Calculated properties

| crystal | symmetry | functional | result |
|---|---|---|---|
| trigonal WTiAl$_{10}$ | P312 | DFT (PBE) | volume of the conventional unit cell (12 atoms) 190.4 Å³ |
| orthorhombic Sc$_2$PtSn | Pmn2$_1$ | DFT (r2SCAN) | cell volume V 168.5 Å³; number of atoms in the cell 8; volume per atom 21.06 Å³ |
| 2H-tin(IV) sulfide | - | r²SCAN+rVV10 | unit cell volume (Z = 1) 69.10 Å³ |
| tetragonal NaBr$_2$Cl | P4/mmm | DFT (PBEsol) | cell volume V (Z = 1) 125.9 Å³; volume per atom 31.48 Å³ |
| AlB3P4 | P-43m | PET-OMat-S (machine-learned potential) | unit-cell volume (8 atoms) 111.9 Å³ |
| orthorhombic palladium tetrafluoride (PdF$_4$) | Cmce | r²SCAN+D3(BJ)-ATM | unit cell volume 239.3 Å³; number of atoms in the cell 20; volume per atom 11.96 Å³ |
| beta-quartz silicon dioxide | - | PBE+D3 | cell volume V (Z = 3) 124.8 Å³ |
| monoclinic Hg$_2$GeSe$_4$ | C2 | DFT (LDA) | unit cell volume (Z = 2) 352.7 Å³ |
| orthorhombic HfZrNi | Pnma | DFT (r2SCAN) | cell volume 224.2 Å³; number of formula units Z 4 |
| monoclinic Ag$_2$BeSiO$_4$ | Pc | MACE-MPA-0 (machine-learned potential) | unit cell volume (Z = 2) 186.1 Å³; volume per atom 11.63 Å³ |
| LaZr3 | Pmm2 | rMS-RPBEl | conventional cell volume (Z = 1) 103.7 Å³ |
| orthorhombic SrCaHf$_2$O$_6$ | Imm2 | r²SCAN0 | volume of the unit cell 262.6 Å³; number of formula units Z 2 |
| tetragonal Hf$_4$Fe$_3$Co | P4/mmm | DFT (PBEsol) | unit cell volume (8 atoms) 119.4 Å³ |
| L12 TiPd$_3$ | Pm$\bar{3}$m | EAM (force field) | volume of the conventional unit cell (4 atoms) 62.91 Å³ |
| trigonal BaTiV$_2$O$_8$ | P$\bar{3}$m1 | DFT (r2SCAN) | unit cell volume (Z = 1) 186.7 Å³ |
| monoclinic Li$_5$SbO$_5$ | C2/m | PET-OMAD-S+D3(BJ) (machine-learned potential) | cell volume V (22 atoms) 207.1 Å³ |
| SrLaCuSe3 | Pnma | DFT (r2SCAN) | conventional cell volume (Z = 4) 639.4 Å³ |
| cubic Mg$_3$GaP | Pm$\bar{3}$m | RPBE | unit cell volume 120.1 Å³; number of formula units Z 1 |
| tetragonal LaSbOSe$_2$ | P4/nmm | r²SCAN+rVV10 | conventional cell volume 239.2 Å³; number of atoms in the cell 10; volume per atom 23.92 Å³ |
| tetragonal Zr$_4$NiSi | I422 | DFT (PBEsol) | unit cell volume 218.8 Å³; number of formula units Z 2 |
| gallium(III) arsenide (GaAs) | - | HSE06+D3 | unit cell volume 176.6 Å³; number of formula units Z 4 |
| rhombohedral C$_3$Si$_3$N$_8$ | R3 | DFT (PBE) | cell volume V (hexagonal axes, Z = 3) 380.4 Å³; volume per atom 9.056 Å³ |
| trigonal RbLiSnBr$_6$ | P312 | hybrid DFT (HSE06) | volume of the unit cell (9 atoms) 327.8 Å³; volume per atom 36.42 Å³ |
| orthorhombic RuIrO$_4$ | Cmmm | hybrid DFT (HSE06) | unit cell volume (12 atoms) 123.8 Å³ |